Simulation summary

r²SCAN run on O₆RbU₂ [P4/nmm] finished: unit cell volume (18 atoms) = 310.0 Å³, volume per atom = 17.22 Å³
r²SCAN run on Sr2Zn5Si3 [P4mm] finished: cell volume V (10 atoms) = 190.8 Å³